DFT results

antiperovskite BiCa3N [Pm-3m] was studied in r2SCAN meta-GGA, where its Fröhlich effective mass for holes equals 0.23 mₑ and its electron Fröhlich mass equals 0.26 mₑ.
Within r2SCAN meta-GGA, 2H-CuO2Sc [P63/mmc] is found to have a Fröhlich effective mass for holes of 6.4 mₑ and an electron Fröhlich mass of 1.1 mₑ.
cubic AlAs was studied in r2SCAN meta-GGA, where its Fröhlich effective mass for holes equals 0.60 mₑ and its electron Fröhlich mass equals 0.34 mₑ.
Within r2SCAN meta-GGA, GeS2 [I-42d] is found to have a Fröhlich effective mass for holes of 0.76 mₑ and an electron Fröhlich mass of 1.3 mₑ.
Within r2SCAN meta-GGA, ordered Hg0.5Cd0.5Te [P-4m2] is found to have a Fröhlich effective mass for holes of 0.34 mₑ and an electron Fröhlich mass of 0.031 mₑ.
BaPd2S4 [P21/m] was studied in r2SCAN meta-GGA, where its Fröhlich effective mass for holes equals 1.6 mₑ and its electron Fröhlich mass equals 1.0 mₑ.